K2Ni(CO3)2·4H2O (space group P21/c); r²SCAN+U+rVV10; formation energy: -1.4 eV per atom
Zr4AgAuC2 (space group Amm2, No. 38); DFT-r2SCAN; electrons per atom (filled shells, C 2p): 3.3; band centre from the Fermi level (filled shells, C 2p): -3.08 eV
CoInF5 (space group C2/c, No. 15); DFT-HSE06; calculated least direct gap: 3.81 eV
interfacial Sc occupying Al or Ga lattice sites in the Al0.25Ga0.75N/GaN(0001) heterostructure, sheet concentration of 2.85×10¹⁴ atoms/cm²; DFT-r2SCAN; energy relative to the main interface site (in place of Ga, in the interior of GaN): 0.03 eV; energy relative to the main interface site (in place of Ga, in the fifth atomic layer of GaN): 0.03 eV; energy relative to the main interface site (in place of Ga, in the third atomic layer of GaN): 0.03 eV; energy relative to the main interface site (in place of Ga, in the first atomic layer of GaN): 0.03 eV; energy relative to the main interface site (in place of Ga, in the second atomic layer of Al0.25Ga0.75N): 0.00 eV; energy relative to the main interface site (in place of Ga, in the interior of Al0.25Ga0.75N): -0.03 eV
MgOs2O6 (space group P4_2/mnm, No. 136), 189Os nuclear gamma resonance (NGR) spectrum; DFT-r2SCAN; isomer shift against a source of ¹⁸⁹Ir (Os): -0.05 mm/s
Ca6Pd5Pt (space group Cmmm, No. 65); DFT-r2SCAN; resistivity times mean free path along worst axis: 23.0 ×10⁻¹⁶ Ω m²
BaCa2Ga2Al2 (space group R-3m); DFT-r2SCAN; plasma frequency: 2.91 eV; rms Fermi velocity: 4.32 ×10⁵ m/s; resistivity times mean free path: 25.7 ×10⁻¹⁶ Ω m²; lowest plasma frequency: 2.26 eV; highest plasma frequency: 3.18 eV; resistivity times mean free path along best axis: 21.9 ×10⁻¹⁶ Ω m²
CdAu2Ag6Zn3 (space group C2/m, No. 12); DFT (LDA); density of states within about 0.4 eV of the Fermi level: 0.259 states/eV per atom
Au3AgIn3Sb2 (space group I-4m2); MGGAC; calculated band gap: 0.0 eV
Hf3Co2RhAl3 (space group P-62m); DFT-r2SCAN; states at Fermi level with spin-orbit coupling: 0.52 per eV per atom; cohesive energy with spin-orbit coupling: 5.46 eV/atom
C34H22N6O14Zn4 (space group P-1, No. 2); DFT-HSE06; calculated least direct gap: 4.18 eV; calculated band gap with spin-orbit coupling: 4.17 eV
K2Mn(PO4)2 (space group P-3); r²SCAN+U; magnetisation: 0.19 T
Mg2CdZnS4 (space group I-42m, No. 121); DFT-r2SCAN; strongest Raman line: 90 cm-1; strongest Raman line percent of area: 43; strongest Raman line efficiency: 87 ×10⁻⁹ per cm per sr; total Raman efficiency: 210 ×10⁻⁹ per cm per sr; mean electronic permittivity: 4.54
Sr2RhZnN (space group P4/mmm); MS0; formation energy: -0.4 eV per atom
VFeAl (space group I4mm, No. 107); DFT-r2SCAN; volume: 13 Å³ per atom
Ba2RhIn2 (space group C2/m); DFT-r2SCAN; volume: 32 Å³ per atom
Rh(100) (Fm-3m)/AlGaN2(010) (Pmc2_1) [wurtzite (10-10)] interface; r²SCAN+rVV10 with HSE06 band edges (remark: this method failed a lab check: a barrier's change between two metals on one substrate); electron barrier: 2.42 eV; hole barrier: 1.97 eV
CoGa2Al6 (space group P-1, No. 2); DFT-r2SCAN; shear modulus: 25 GPa; Young's modulus: 69 GPa
SrPt4Ag (space group F-43m, No. 216); DFT-PBEsol; density of states within about 0.2 eV of the Fermi level: 0.591 states/eV per atom; shear modulus (Hill average): 65.06 GPa; Young's modulus (Hill average): 172.2 GPa; elastic constant C11: 231.9 GPa; elastic constant C12: 127.3 GPa; elastic constant C44: 75.29 GPa
G-phase Mg6Ni16Si7; DFT-r2SCAN; states at the Fermi level per eV per atom of its element (Ni 3d): 0.70; states at the Fermi level per eV per atom of its element (Si 3p): 0.43
Cd2BeO3 (space group Cmc2_1, No. 36), electron carriers; HSE06+SOC; Seebeck coefficient at 600 K (doping 1e+18 per cm³): -426 μV/K; Seebeck coefficient at 600 K (doping 1e+19 per cm³): -234 μV/K; Seebeck coefficient at 600 K (doping 1e+20 per cm³): -83 μV/K
Sr2AgCuS4 (space group C2/m, No. 12); DFT-HSE06; formation energy: -1.1 eV per atom
Na5P3O10 (space group C2/c, No. 15); DFT-r2SCAN; bulk over shear modulus: 2.03; longitudinal sound speed: 5.61 km/s; transverse sound speed: 3.06 km/s; mean sound speed: 3.41 km/s; Debye temperature: 431 K; minimum lattice thermal conductivity: 1.2 W/(m K)
KCl5 (space group Cm, No. 8); r²SCAN+rVV10; hole density of states mass: 2.6 m_e; effective density of valence states at 300 K: 1e+20 per cm³; distance to the next valence band: 0.32 eV